First-principles data

rVV10 gives monoclinic Ga₆Se₅S (space group #8) a volume of the unit cell (Z = 2) of 602.7 Å³. PBE gives InAl5Sb6 (space group P31m) a cell volume of 373.8 Å³, a number of atoms in the cell of 12 and a volume per atom of 31.15 Å³. r2SCAN predicts that cubic cerium hexaboride (CeB₆) (space group #221) has a cell volume of 70.28 Å³ and a number of atoms in the cell of 7. HSE06 gives tetragonal BaNi₂Sn₂O₇ (space group #139) (remark: not the ground state) a volume of the conventional unit cell (24 atoms) of 291.9 Å³. PET-OMat-S (machine-learned potential) predicts that orthorhombic PbSn₂HgTe₄ (space group #65) has a conventional cell volume of 519.8 Å³, a number of formula units Z of 2 and a volume per atom of 32.49 Å³. HSEsol gives hexagonal Sn₂CGe (space group #186) a volume of the conventional unit cell of 170.3 Å³, a number of formula units Z of 2 and a volume per atom of 21.28 Å³. r2SCAN predicts that orthorhombic La₂Al₂Sn (space group #63) has a cell volume V of 562.8 Å³, a number of atoms in the cell of 20 and a volume per atom of 28.14 Å³. PET-OMat-S (machine-learned potential) gives monoclinic GeSn₂N₄ (space group #6) a unit cell volume of 214.7 Å³ and a number of atoms in the cell of 14.